crystal  space group  case  method  remark  result  experimental value
Ba2NiIrO6  Fm-3m, no. 225  temp. 600 K  r2SCAN+U  -  phonon frequency below which 50% of the heat is carried for a grain size of 100 nm 80 1/cm; phonon frequency below which 90% of the heat is carried for a grain size of 100 nm 170 1/cm  -
CoPt2Ni5  I4/mmm, no. 139  uniaxially strained by +1.5% along [001], zero transverse strain  LDA  -  magnetization M 0.67 μB per atom  -
Ba3MgIr2O9(11-20) surface  P63/mmc, no. 194  top layer 3 O, then Ba3MgIr2O3  r2SCAN  -  mean in-plane tensile surface stress -0.2 N/m  -
Ba2Sb2Te  I4/mmm  -  r2SCAN+rVV10  -  electric field gradient (EFG) Vzz at barium nuclei 1.79 ×10²¹ V/m²; η of the EFG at Ba 0.00; modulus of the barium nuclear quadrupole coupling e²Qq/h 10.2 MHz; frequency of the uppermost Ba NQR line 5.12 MHz; electric field gradient (EFG) Vzz at antimony nuclei -51.0 ×10²¹ V/m²; η of the EFG at Sb 0.00  -
GdBi2O4I(1 0 2) surface  P4/mmm, no. 123  top layer O, then O and GdBi2I  r2SCAN  -  calculated Eg(surface) 1.03 eV  -
polydymite (trinickel tetrasulfide)  -  -  r2SCAN  -  electric field gradient (EFG) Vzz at sulfur nuclei 0.28 ×10²¹ V/m²; η of the EFG at S 0.00; modulus of the sulfur nuclear quadrupole coupling e²Qq/h 0.471 MHz; frequency of the uppermost S NQR line 0.235 MHz  -
ordered CaTe0.5Se0.5  Fd-3m, no. 227  -  r2SCAN+rVV10  -  V/N 28.8 Å3/atom  -
ScNbSn  P4/nmm, no. 129  -  r2SCAN  -  V/N 21.7 Å3/atom  -
Mg8Au2Al  Imm2, no. 44  -  r2SCAN  -  resistivity–mean free path product along the worst axis 16.2 ×10⁻¹⁶ Ω m²  -
IrCuAl2  Cmme  -  r2SCAN  -  bulk modulus B0 192 GPa  -
Ba6Pd2Au  C2/m, no. 12  -  r2SCAN+rVV10  -  calculated band gap 0.00 eV  -
LaPd4Al6  P-6m2, no. 187  -  r2SCAN  -  volume-normalized absorption cross section of a small nanosphere in water (400–700 nm) 21 μm²/μm³; volume-normalized absorption cross section of a small nanosphere in water (700–1350 nm) 4.6 μm²/μm³  -
Cs2LiTaO4(0 1 1) surface  Fddd, no. 70  -  r2SCAN  -  γ_surf 0.18 J/m²  -
Cu2Ga2Se3S  C2, no. 5  Vac_S, growth conditions most conducive to defect formation  r2SCAN with HSE06 band edges  -  formation energy at the VBM for charge state -1 2.77 eV; formation energy at the VBM for charge state -2 4.26 eV  -
6R-TaSe2  R3m  -  r2SCAN+rVV10  -  average second-order on-site IFC of Ta atoms 205 N/m  -
chalcopyrite InGaP2  I-42d  -  r2SCAN  -  Kurtz–Perry effective second-harmonic generation coefficient dKP 49.9 pm/V; largest second-harmonic generation d coefficient for all-parallel polarisations 68.2 pm/V; nonlinear optical Miller delta δM 0.078 pm/V  -
Ca2CuRuO6  P21/c  -  r2SCAN+U  -  magnetization M 0.10 μB per atom  -
Ag2CdS2  P21/c, no. 14  -  SOGGA  -  V/N 19.2 Å3/atom  -
KClF6  R-3, no. 148  uniaxially strained by +1.5% along [11-20]  SevenNet-l3i5 (machine-learned potential)  doubtful  energy difference ΔE with respect to the unstrained lattice 0.217 meV atom⁻¹; longitudinal stress in uniaxial tension (+) or compression (−) 0.306 GPa  -
Ac2SnBr8  C2/m, no. 12  -  r2SCAN+rVV10  -  V/N 33.9 Å3/atom  -
cesium peroxydisulfate (Cs2S2O8)  P21/c, no. 14  -  r2SCAN  -  hull distance 66 meV atom⁻¹; E_coh 4.09 eV per atom; theoretical density 3.45 g/cm³  density 3.47 g/cm³ (monoclinic)
Pd6Au5Al  Immm, no. 71  -  r2SCAN  -  electric field gradient (EFG) Vzz at aluminum nuclei 0.53 ×10²¹ V/m²; η of the EFG at Al 0.77; modulus of the aluminum nuclear quadrupole coupling e²Qq/h 1.89 MHz; frequency of the uppermost Al NQR line 0.521 MHz  -
Sr2CoCuSn4  Amm2  -  r2SCAN  -  occupation n_5p per Sn atom 3.2; EF-referenced center of mass of the occupied Sn 5p partial DOS -2.53 eV  -
tin sesquisulfide (001)/barium metasilicate (001) junction  -  -  r2SCAN+rVV10  -  work of separation W_sep 0.408 J/m²; minimum interfacial distance 2.13 Å; interface dipole potential step ΔV 1.50 eV  -